Formula	Space group	Functional	Remark	Result
orthorhombic strontium calcium sulfide Sr3CaS4	Cmmm, no. 65	r²SCAN	-	density 3.38 g/cm³; energy above competing phases 14 meV/atom; cohesive energy 4.86 eV/atom
Ba3SrAu2O	Immm	r²SCAN	-	density 6.728 g/cm³; mean distance to the nearest neighbour 2.877 Å; lattice constant a 4.992 Å; lattice constant b 5.329 Å; lattice constant c 16.88 Å; mean distance from Ba to its 2 nearest neighbours 2.969 Å
tetragonal intermetallic La2TiPt4Sn3	P-4m2, no. 115	r²SCAN	-	density 10.9 g/cm³
MgCdZn2S4	I-42m	r²SCAN	-	density 3.79 g/cm³; energy above competing phases 25 meV/atom; cohesive energy 3.28 eV/atom
monoclinic AgMn(SO4)2	C2/m, no. 12	r2SCAN+U	-	density 3.92 g/cm³
62.6ZrO2-25.7TiO2-11.7Al2O3 glass (mol%)	-	r2SCAN+rVV10	a learned potential made the glass	density 4.72 g/cm³
monoclinic Ta3Se2S4	C2/m, no. 12	r2SCAN+rVV10	-	density 7.47 g/cm³; energy above competing phases 24 meV/atom; cohesive energy 5.85 eV/atom; states at Fermi level 0.35 per eV per atom
ilmenite AgSbO3	-	r²SCAN	-	density 6.66 g/cm³; energy above competing phases 16 meV/atom; cohesive energy 3.89 eV/atom